Computed values

## tetragonal rutile vanadium(IV) oxide (VO2)
PBEsol+DMFT results
coefficient of the T-linear term in the electronic heat capacity: 20.358 mJ/(mol K²)

## Ni2Pt [Cmcm], (001) facet, 9.2 Å film
PBEsol+DMFT results
coefficient of the T-linear term in the electronic heat capacity: 43.26 mJ/(mol K²)

## SrTiNiAs2 [I-4m2]
PBEsol+DMFT results
coefficient of the T-linear term in the electronic heat capacity: 1.230 mJ/(mol K²)

## ZnMo3 [Pm-3n]
PBEsol+DMFT results
coefficient of the T-linear term in the electronic heat capacity: 7.764 mJ/(mol K²)

## WMn2AlB4 [Pmmm]
PBEsol+DMFT results
coefficient of the T-linear term in the electronic heat capacity: 56.304 mJ/(mol K²)

## Nb2CaSrO6 [P4/mmm], 2 + 2 superlattice
PBEsol+DMFT results
coefficient of the T-linear term in the electronic heat capacity: 8.17 mJ/(mol K²)

## PtCoMoTa [P-1]
PBEsol+DMFT results
coefficient of the T-linear term in the electronic heat capacity: 6.692 mJ/(mol K²)

## MgCuS2 [P3m1]
PBEsol+DMFT results
coefficient of the T-linear term in the electronic heat capacity: 5.684 mJ/(mol K²)

## CaRh3Ge2 [P6/mmm]
PBEsol+DMFT results
coefficient of the T-linear term in the electronic heat capacity: 6.480 mJ/(mol K²)

## Ta2TiWC2 [P3m1]
PBEsol+DMFT results
coefficient of the T-linear term in the electronic heat capacity: 2.556 mJ/(mol K²)

## SnVW2S8 [Imm2]
PBEsol+DMFT results
coefficient of the T-linear term in the electronic heat capacity: 31.74 mJ/(mol K²)

## SnZnAgRu [F-43m]
PBEsol+DMFT results
coefficient of the T-linear term in the electronic heat capacity: 6.464 mJ/(mol K²)

## Ni4Pt4PdCo4 [I4/m]
PBEsol+DMFT results
coefficient of the T-linear term in the electronic heat capacity: 229.1 mJ/(mol K²)

## Ag2Au2Ti7Zr [I4mm]
PBEsol+DMFT results
coefficient of the T-linear term in the electronic heat capacity: 17.00 mJ/(mol K²)

## A15 Nb3Sn [Pm-3n]
PBEsol+DMFT results
coefficient of the T-linear term in the electronic heat capacity: 22.320 mJ/(mol K²)
experiment: Sommerfeld coefficient = 54 mJ/(mol K²) (0 K, sintered powder, in 52 kG field)

## Bi2In2Au5Co [P3m1], at 2 GPa
PBEsol+DMFT results
coefficient of the T-linear term in the electronic heat capacity: 13.44 mJ/(mol K²)

## hcp Ni [P63/mmc], +3% shear strain between [1-100] and [11-20]
PBEsol+DMFT results
coefficient of the T-linear term in the electronic heat capacity: 28.20 mJ/(mol K²)
experiment: unstrained Ni (Fm-3m): Sommerfeld coefficient = 7.05 mJ/(mol K²) (heat capacity)

## NbZrAs [I4/mmm]
PBEsol+DMFT results
coefficient of the T-linear term in the electronic heat capacity: 3.924 mJ/(mol K²)

## AlCo2Ir, slab model of the (110) surface, about 7 Å thick, with Ag for the outermost Al
PBEsol+DMFT results
coefficient of the T-linear term in the electronic heat capacity: 27.164 mJ/(mol K²)

## PtNb4 [R-3m]
PBEsol+DMFT results
coefficient of the T-linear term in the electronic heat capacity: 13.925 mJ/(mol K²)

## La6Co2N [C2/m]
PBEsol+DMFT results
coefficient of the T-linear term in the electronic heat capacity: 21.717 mJ/(mol K²)

## CuLaBaO4 [I4mm], +3% biaxial strain in the (001) plane
PBEsol+DMFT results
coefficient of the T-linear term in the electronic heat capacity: 4.816 mJ/(mol K²)

## RuHf2Mg3 [P4/mmm]
PBEsol+DMFT results
coefficient of the T-linear term in the electronic heat capacity: 14.316 mJ/(mol K²)

## Ru4CoNi3 [Imm2]
PBEsol+DMFT results
coefficient of the T-linear term in the electronic heat capacity: 40.032 mJ/(mol K²)

## ZnNiLa2 [Amm2], at 3 GPa
PBEsol+DMFT results
coefficient of the T-linear term in the electronic heat capacity: 9.964 mJ/(mol K²)

## TaZrSi, slab model of the (001) surface, about 7 Å thick (on the ordered crystal's own axes), with Ti for the outermost Zr
PBEsol+DMFT results
coefficient of the T-linear term in the electronic heat capacity: 6.555 mJ/(mol K²)

## VTaSi3C5 [P3m1]
PBEsol+DMFT results
coefficient of the T-linear term in the electronic heat capacity: 9.72 mJ/(mol K²)

## CuPtCo3 [R3m], at 7.5 GPa
PBEsol+DMFT results
coefficient of the T-linear term in the electronic heat capacity: 80.95 mJ/(mol K²)

## Ta6WCo5 [Immm]
PBEsol+DMFT results
remark: not the ground state
coefficient of the T-linear term in the electronic heat capacity: 77.76 mJ/(mol K²)

## CsCo2S2 [I4/mmm]
PBEsol+DMFT results
coefficient of the T-linear term in the electronic heat capacity: 53.65 mJ/(mol K²)

## PdNi5Te6Se2 [R3m], at 2 GPa
PBEsol+DMFT results
coefficient of the T-linear term in the electronic heat capacity: 29.39 mJ/(mol K²)

## Ga2PdSr [R-3m], (11-20) facet, 4.3 Å film
PBEsol+DMFT results
coefficient of the T-linear term in the electronic heat capacity: 4.392 mJ/(mol K²)